When W$_2$MnYO$_8$ in P1, #1 is calculated with HSE06, the sizes of the largest moments within atomic spheres (Mn) is 4.09 μB and the sizes of the largest moments within atomic spheres (W) is 0.33 μB.

When CrTi$_4$ in I4/m, #87 (+3% biaxial strain in the (001) plane, other dimensions held) is calculated with HSE06, the lowest optical phonon at the zone centre (negative if imaginary) is 116.8 cm⁻¹.

When In$_3$Ni$_2$Sc$_4$Si in I4/mmm, #139 is calculated with r2SCAN, the formation energy is -0.36 eV per atom.

When ZnCd$_2$PbSe$_4$ in Cm, #8 (+0.8% biaxial strain in the (010) plane) is calculated with PBEsol, the energy relative to the unstrained cell is 0.628 meV/atom and the mean in-plane stress, positive in tension is 0.534 GPa.